[LDA] Si5CGe4 [I-4m2, tetragonal]: volume of the conventional unit cell = 361.3 Å³, number of formula units Z = 2, volume per atom = 18.07 Å³
[PET-MAD-S 1.6 (machine-learned potential)] Y3Sc3RhSi2 [P-62m]: conventional cell volume = 202.1 Å³, number of formula units Z = 1
[r2SCAN] CaZn(CO3)2 [R-3]: conventional cell volume (hexagonal axes, 30 atoms) = 321.0 Å³
[r2SCAN] In2C3N6 [P63/mcm, hexagonal]: unit cell volume = 306.7 Å³, number of formula units Z = 2
[PET-OMat-S (machine-learned potential)] Zn2NiH4 [Cmmm]: conventional cell volume = 229.9 Å³, number of atoms in the cell = 28
[MACE-MPA-0 (machine-learned potential)] SiSn [I212121, orthorhombic]: unit cell volume = 437.0 Å³, number of formula units Z = 8, volume per atom = 27.31 Å³
[r2SCAN] η-Zn3Ti3O: unit cell volume (112 atoms) = 1481 Å³
[PBEsol] BaAs3 [P21/c, monoclinic]: volume of the unit cell (Z = 4) = 442.5 Å³
[PET-OMat-S (machine-learned potential)] Zn2Cd3Se2Te3 [Imm2, orthorhombic]: unit-cell volume = 617.2 Å³, number of atoms in the cell = 20
[r2SCAN] ZrGeTe [P4/nmm, tetragonal]: conventional cell volume (Z = 2) = 131.6 Å³
[PBEsol] KCoF3 (potassium cobalt fluoride) [P4/mmm, tetragonal]: conventional cell volume = 65.08 Å³, number of atoms in the cell = 5
[rev-vdW-DF2] alpha-sodium antimony disulfide: cell volume V (Z = 4) = 380.5 Å³